Simulation summary

## orthorhombic Ti2Pt3 in Immm, orthorhombic
PBEsol results
formation energy: -0.9 eV per atom

## triclinic Mg3Ga2O4 in P1, triclinic
r2SCAN results
formation energy: -1.9 eV per atom

## orthorhombic Mn6Co5Zn in Cmmm, orthorhombic
r2SCAN results
formation energy: -0.1 eV per atom

## CsLaZnTe3 in Cmcm
SevenNet-l3i5 (machine-learned potential) results
formation energy: -1.2 eV per atom

## tetragonal Li2InAlS4 in I-4, tetragonal
MACE-MPA-0 (machine-learned potential) results
formation energy: -1.1 eV per atom

## orthorhombic ZrNiRuZn in Pmmm, orthorhombic
r2SCAN results
formation energy: -0.4 eV per atom

## trigonal Mg3SeS2 in P-3m1, trigonal
HSE06 results
formation energy: -1.5 eV per atom

## cubic Zr12In2BiSb in Fm-3, cubic
r2SCAN results
formation energy: -0.3 eV per atom